Computed values

HSE06 hybrid DFT run on ferroelectric LiTaO3 [R3c], Ti on Li's site finished: ZPL energy for hole capture by the +2 charge state = 3.62 eV, reorganisation energy λ for hole capture by a centre of charge +2 = 1.19 eV, mean phonon energy ħω for hole capture at q = +2 = 75 meV, lower bound on the Huang–Rhys factor S for hole capture in charge state +2 = 16.0, classical activation energy for non-radiative capture of a hole by the defect with charge +2 = 1.24 eV, Eem (radiative h⁺ capture, initial charge +2) = 2.43 eV
HSE06 hybrid DFT run on ordered Ga₀.₅Al₁.₅O₃ [P1̄, triclinic], oxygen interstitial (remark: further charges may be stable) finished: ZPL energy for hole capture by the -1 charge state = 3.23 eV, reorganisation energy λ for hole capture by a centre of charge -1 = 2.48 eV, mean phonon energy ħω for hole capture at q = -1 = 55 meV, lower bound on the Huang–Rhys factor S for hole capture in charge state -1 = 45.1, classical activation energy for non-radiative capture of a hole by the defect with charge -1 = 0.06 eV